Simulation summary

- HfTiC2 [R-3m], dilute Bi solute: DFT (r2SCAN) solution energy of Bi 6.32 eV, solution enthalpy ΔH_sol of Bi at the solid solubility limit 6.32 eV, misfit volume of Bi 23.3 Å³
- CeCrZrO6 [P42nm]: hybrid DFT (HSE06) magnitude of the largest Cr magnetic moment within atomic spheres 1.74 μB
- Zn2OS [I-42d], -2.4% biaxial strain in the (100) plane: hybrid DFT (HSE06) calculated bandgap energy 2.58 eV [measured: ZnO0.5S0.5 (alloy): band gap = 2.6 eV (film)]
- Cd₃BeTe₄ (cadmium beryllium telluride) [I-42m, #121], electrons in the conduction band: r2SCAN + SOC thermopower at 300 K for a doping level of 1e+18 cm⁻³ -233 μV K⁻¹, thermopower at 300 K for a doping level of 1e+19 cm⁻³ -82 μV K⁻¹, thermopower at 300 K for a doping level of 1e+20 cm⁻³ -25 μV K⁻¹